First-principles data

r2SCAN meta-GGA gives Co2Ag2CuNi [C2/m, no. 12] a unit cell volume of 317.8 Å³ and a number of atoms in the cell of 24.
DFT (PBEsol) gives Cd3HgZn2Te6 [Cm] a unit cell volume of 767.6 Å³ and a number of atoms in the cell of 24.
HSE06 hybrid DFT gives Pb5CdSe3Te3 [P3m1, no. 156] a unit cell volume (12 atoms) of 368.1 Å³.
BEEF-vdW gives nickel hexathiohypodiphosphate [C2/m, no. 12] a unit cell volume of 404.0 Å³ and a number of atoms in the cell of 20.
r2SCAN meta-GGA gives ordered PbS0.2Se0.6Te0.2 [I4mm, no. 107] a unit cell volume of 607.5 Å³ and a number of atoms in the cell of 20.
HSE06 hybrid DFT predicts that Sr2CaPbSe4 [P2/m] has a unit cell volume (Z = 1) of 235.5 Å³.
r2SCAN+D4 gives AgAuCd2Ga2Te6 [P1] a unit cell volume of 379.2 Å³ and a number of formula units Z of 1.
DFT (PBEsol) predicts that La2ScAlO6 [Cm, no. 8] has a unit cell volume of 300.7 Å³, a number of atoms in the cell of 20 and a volume per atom of 15.04 Å³.
MACE-MPA-0 (machine-learned potential) predicts that Sn3Si5 [R3m, no. 160] has a unit cell volume (hexagonal axes) of 616.5 Å³, a number of formula units Z of 3 and a volume per atom of 25.69 Å³.
r2SCAN+U predicts that Sr8Ni4O15 [Pmmm] has a unit cell volume (27 atoms) of 358.3 Å³.
r2SCAN+U gives Ca2NiRhO6 [C2/m, no. 12] a unit cell volume of 225.0 Å³ and a number of formula units Z of 2.
r2SCAN+D3(BJ) predicts that ZrICl [C2/m, no. 12] has a unit cell volume of 324.3 Å³ and a number of atoms in the cell of 12.
r2SCAN meta-GGA predicts that Ba2Pt [R-3m, no. 166] has a unit cell volume (hexagonal axes) of 414.2 Å³ and a number of atoms in the cell of 9.
DFT-LDA predicts that ordered Ga0.5Al0.5As0.5Sb0.5 [Pmc21, no. 26] has a unit cell volume (8 atoms) of 202.4 Å³.
r2SCAN meta-GGA predicts that baddeleyite-type TiO2 [P21/c] has a unit cell volume (Z = 4) of 116.0 Å³.
DFT (PBE) gives ordered Hf0.75Zr0.25O2 [I-42m, no. 121] a unit cell volume of 271.3 Å³, a number of atoms in the cell of 24 and a volume per atom of 11.31 Å³.
DFT (PBE) predicts that Ta3Cu2Si2 [I4/mmm, no. 139] has a unit cell volume of 207.9 Å³ and a number of formula units Z of 2.
r2SCAN+rVV10 gives AuI2Br [P41212, no. 92] a unit cell volume (Z = 4) of 541.4 Å³.
PET-OMat-S (machine-learned potential) gives TiNbNi2Cd2 [P-3m1, no. 164] a unit cell volume of 94.44 Å³, a number of formula units Z of 1 and a volume per atom of 15.74 Å³.
r2SCAN meta-GGA gives CaAgCuCl4 [Pnma, no. 62] a unit cell volume of 675.1 Å³ and a number of atoms in the cell of 28.
DFT (PBE) gives antifluorite dipotassium selenide [Fm-3m, no. 225] a unit cell volume (12 atoms) of 460.9 Å³.
r2SCAN+U predicts that CoFeAu2O4 [P2/m, no. 10] has a unit cell volume of 93.84 Å³ and a number of atoms in the cell of 8.
r2SCAN meta-GGA gives Ti2CoCu [P3m1, no. 156] a unit cell volume of 166.6 Å³ and a number of formula units Z of 3.
DFT (PBEsol) predicts that Nb2CoMo6 [C2/m, no. 12] has a unit cell volume of 275.4 Å³ and a number of formula units Z of 2.